First-principles data

With DFT-LDA, we obtain for hexagonal Hf₄GeC₂P [P-6m2] a density of states within about 0.4 eV of the Fermi level of 0.320 states/eV per atom. Calculations on neutral zirconium on the indium site (Zr(In)) in hexagonal Zr₄InSiC₂ [P-6m2] (32-atom cell) with HISS yield a density of states within about 0.4 eV of the Fermi level of 0.336 states/eV per atom. Calculations on a neutral oxygen-site vacancy (V(O)) (site 2 of 3) in tetragonal Ba₂LaTi₂O₇ [I4/mmm] (24-atom cell) with GGA-PBEsol yield a density of states within about 0.4 eV of the Fermi level of 0.320 states/eV per atom. With HSE12, we obtain for orthorhombic SrIr₂GaSn [Cmme] a density of states within about 0.4 eV of the Fermi level of 0.306 states/eV per atom. Calculations on a copper-for-niobium substitution (Cu(Nb)) in L12 NbIr₃ (1 in 8) with HSE yield a density of states within about 0.4 eV of the Fermi level of 0.375 states/eV per atom. With MS-B86bl, we obtain for a neutral O interstitial in Fe3C [P6322] (24-atom cell) a density of states within about 0.4 eV of the Fermi level of 0.663 states/eV per atom, a spin polarisation near the Fermi level of -31.38 %, a net spin moment of the cell of 40.09 μB and a largest spin moment on one atom of 2.394 μB. With N12, we obtain for monoclinic Ti₅Cr₃C₂N₂ [C2] (on the lattice of Ti5Mo3C2N2) a density of states within about 0.4 eV of the Fermi level of 0.863 states/eV per atom, a spin polarisation near the Fermi level of 8.66 % and a largest spin moment on one atom of 1.359 μB. With r²SCAN, we obtain for IrCo4 [C2/m] a density of states within about 0.4 eV of the Fermi level of 0.931 states/eV per atom, a spin polarisation near the Fermi level of -56.25 % and a largest spin moment on one atom of 1.906 μB. Calculations on Mn substituting for Pd in NbPd2 [Immm] (5.56% Mn) with r²SCAN yield a density of states within about 0.4 eV of the Fermi level of 0.626 states/eV per atom, a spin polarisation near the Fermi level of -4.58 %, a net spin moment of the cell of 3.895 μB and a largest spin moment on one atom of 3.991 μB. With r²SCAN+D3(BJ), we obtain for W3TiS6Te2 [Imm2] a density of states within about 0.4 eV of the Fermi level of 0.336 states/eV per atom. With OFR2, we obtain for orthorhombic Zr₂InGa [Cmmm] a density of states within about 0.4 eV of the Fermi level of 0.632 states/eV per atom. Calculations on a neutral aluminum-site vacancy (V(Al)) in cubic SrYAl₄ [F-43m] (24-atom cell) with GGA-PBEsol yield a density of states within about 0.4 eV of the Fermi level of 0.568 states/eV per atom. With GGA-PBEsol, we obtain for tetragonal La₂Pt₄Al₃Si [P-4m2] a density of states within about 0.4 eV of the Fermi level of 0.609 states/eV per atom. With r²SCAN, we obtain for tetragonal NbPt₁₂Al₃ [P4/mmm] a density of states within about 0.4 eV of the Fermi level of 0.439 states/eV per atom. Calculations on V2GeO6 [C2/m] (spins alternating (010) planes) with GGA-PBEsol yield a density of states within about 0.4 eV of the Fermi level of 0.576 states/eV per atom, a largest spin moment on one atom of 0.739 μB and an energy relative to the ferromagnetic start of 25.87 meV per V atom. Calculations on Fe substituting for Al (site 2 of 2) in Co4GaAl3 [Pmmm] (1 in 12) with GGA-PBEsol yield a density of states within about 0.4 eV of the Fermi level of 0.551 states/eV per atom, a spin polarisation near the Fermi level of 4.53 %, a net spin moment of the cell of 5.508 μB and a largest spin moment on one atom of 2.808 μB. With r²SCAN, we obtain for trigonal HfSi₅CGe₅ [P3m1] a density of states within about 0.4 eV of the Fermi level of 0.241 states/eV per atom. Calculations on Pt12Si3Ge [Cm] with MS-PBEl yield a density of states within about 0.4 eV of the Fermi level of 0.352 states/eV per atom. Calculations on Co5Ga [Cmmm] (no spin) with GGA-PBEsol yield a density of states within about 0.4 eV of the Fermi level of 1.897 states/eV per atom and an energy relative to the ferromagnetic start of 85.73 meV per Co atom. Calculations on V substituting for Nb (next to 4 C and 1 N) in Zr2Nb2CN [P4mm] (1 in 8) with HISS yield a density of states within about 0.4 eV of the Fermi level of 0.362 states/eV per atom. With r²SCAN+rVV10, we obtain for orthorhombic NbPt₂ [Immm] a density of states within about 0.4 eV of the Fermi level of 0.532 states/eV per atom. With r²SCAN, we obtain for V substituting for Ti (13-fold site) in Ti4Rh3Co [P4/mmm] (1 in 16) a density of states within about 0.4 eV of the Fermi level of 0.849 states/eV per atom, a spin polarisation near the Fermi level of 11.09 % and a largest spin moment on one atom of 1.633 μB. Calculations on a phosphorus-for-germanium substitution (P(Ge)) (site 3 of 5) in monoclinic Ge₅Si₂C [Pm] (1 in 20) with r²SCAN+SOC yield a density of states within about 0.4 eV of the Fermi level of 0.115 states/eV per atom. With DFT-LDA, we obtain for trigonal NbMoTe₄ [P-3m1] a density of states within about 0.4 eV of the Fermi level of 0.459 states/eV per atom. With GGA-PBEsol, we obtain for orthorhombic Mg₂AgPd₃Zn₂ [Fmmm] a density of states within about 0.4 eV of the Fermi level of 0.327 states/eV per atom, a highest zone-centre vibration of the computed cell of 305.0 cm⁻¹ and an energy of mixing from MgAg2Zn and MgPd2Zn in the P4/mmm structure of 18.55 meV/atom. Calculations on a neutral O interstitial in Ta3WC3 [R3m] (28-atom cell) with HISS yield a density of states within about 0.4 eV of the Fermi level of 0.275 states/eV per atom. Calculations on neutral titanium on the aluminum site (Ti(Al)) (site 2 of 3) in tetragonal TiRh₄Al₃ [P4/mmm] (32-atom cell) with GGA-PBEsol yield a density of states within about 0.4 eV of the Fermi level of 0.643 states/eV per atom. With r²SCAN+rVV10, we obtain for a neutral copper-site vacancy (V(Cu)) (next to 1 Co and 5 Cu) in monoclinic TaNbCo₂Cu₂ [Cm] (36-atom cell) a density of states within about 0.4 eV of the Fermi level of 1.104 states/eV per atom. Calculations on rhombohedral Sn₄Ge₃Pb₃ [R3m] with PBEsol+SOC yield a density of states within about 0.4 eV of the Fermi level of 0.171 states/eV per atom. Calculations on a selenium-for-tellurium substitution (Se(Te)) (next to 1 Bi and 5 Sn) in tetragonal Sn₄BiTe₅ [I4/m] (1 in 15) with HSE yield a density of states within about 0.4 eV of the Fermi level of 0.339 states/eV per atom. Calculations on trigonal Mn₆CN₂ [P-31m] with r²SCAN+rVV10 yield a density of states within about 0.4 eV of the Fermi level of 0.524 states/eV per atom, a spin polarisation near the Fermi level of -10.01 % and a largest spin moment on one atom of 2.491 μB. With HSE, we obtain for a neutral La vacancy in LaIr3Ni2 [P6/mmm] (36-atom cell) a density of states within about 0.4 eV of the Fermi level of 0.612 states/eV per atom.